{"formula": "LiGaO2", "sg": "P41212", "xc": "SevenNet-l3i5 (machine-learned potential)", "conventional cell volume (16 atoms) [Å³]": 186.8}
{"formula": "Mo2GaC MAX phase", "sg": "P6_3/mmc", "xc": "GGA-PBE", "unit-cell volume (8 atoms) [Å³]": 107.2}
{"formula": "NdTa2O6", "sg": "Pmma", "xc": "r²SCAN", "cell volume [Å³]": 245.0, "number of formula units Z": 2}
{"formula": "BiSbSeS2", "sg": "R3m", "xc": "rev-vdW-DF2", "unit cell volume (hexagonal axes, 15 atoms) [Å³]": 390.7, "volume per atom [Å³]": 26.05}
{"formula": "CaLaRhNi", "sg": "Amm2", "xc": "r²SCAN", "conventional cell volume [Å³]": 181.3, "number of formula units Z": 2}
{"formula": "Ti3NbGa2N2", "sg": "P3m1", "xc": "MACE-MPA-0 (machine-learned potential)", "volume of the unit cell (8 atoms) [Å³]": 106.7}
{"formula": "Be4Mg2SeTe5", "sg": "Cm", "xc": "r²SCAN", "unit-cell volume (24 atoms) [Å³]": 601.7}
{"formula": "Ba3Tc2O8", "sg": "R-3m", "xc": "r²SCAN", "cell volume V (hexagonal axes) [Å³]": 656.4, "number of formula units Z": 3, "volume per atom [Å³]": 16.83}
{"formula": "CdCl2-type cobalt chloride", "sg": "R-3m", "xc": "BLYP", "remark": "it relaxed far from the starting structure", "cell volume V (hexagonal axes, Z = 3) [Å³]": 339.0, "volume per atom [Å³]": 37.67}
{"formula": "indium suboxide", "sg": "Pbcm", "xc": "r²SCAN", "volume of the conventional unit cell (12 atoms) [Å³]": 267.5}
{"formula": "C8H7NO2", "sg": "P2_1", "xc": "PET-MAD-S 1.6+D3(BJ) (machine-learned potential)", "cell volume V [Å³]": 342.3, "number of formula units Z": 2}
{"formula": "ScPb2TaO6", "sg": "Pmm2", "xc": "GGA-PBE", "unit-cell volume [Å³]": 141.9, "number of atoms in the cell": 10}
{"formula": "CaPtSi3", "sg": "Cmm2", "xc": "r²SCAN", "unit cell volume (20 atoms) [Å³]": 370.4}
{"formula": "SrTh2Te5", "sg": "P2_1/c", "xc": "r²SCAN+rVV10", "unit cell volume (Z = 4) [Å³]": 1074}
{"formula": "ScAlO3 perovskite", "sg": "Pnma", "xc": "N12", "cell volume V (20 atoms) [Å³]": 181.3, "volume per atom [Å³]": 9.063}
{"formula": "Nb2MnGa3", "sg": "R-3m", "xc": "r²SCAN", "unit-cell volume (hexagonal axes, 18 atoms) [Å³]": 274.0}
{"formula": "TiSiO4", "sg": "P2", "xc": "MACE-MPA-0 (machine-learned potential)", "volume of the unit cell [Å³]": 290.4, "number of atoms in the cell": 18}
{"formula": "CsLiH4SO5", "sg": "Cm", "xc": "GGA-PBE", "unit cell volume [Å³]": 318.4, "number of formula units Z": 2}
{"formula": "K2PbSnAs2", "sg": "P3m1", "xc": "PET-OMat-S (machine-learned potential)", "unit cell volume (6 atoms) [Å³]": 202.6}
{"formula": "RbLi4Cu3F12", "sg": "Im-3", "xc": "r²SCAN", "volume of the unit cell [Å³]": 427.6, "number of atoms in the cell": 40}
{"formula": "Ruddlesden-Popper SrLa2Al2O7", "sg": "I4/mmm", "xc": "GGA-PBEsol", "cell volume (24 atoms) [Å³]": 285.6}
{"formula": "Ti4RuAu", "sg": "P4/mmm", "xc": "rMS-RPBEl", "volume of the conventional unit cell [Å³]": 97.12, "number of formula units Z": 1, "volume per atom [Å³]": 16.19}
{"formula": "Fe3CoNi", "sg": "Cmcm", "xc": "PET-OMat-S (machine-learned potential)", "unit-cell volume (20 atoms) [Å³]": 227.4}
{"formula": "dinickel silicide", "sg": "I4/mmm", "xc": "r²SCAN", "unit cell volume [Å³]": 72.90, "number of atoms in the cell": 6}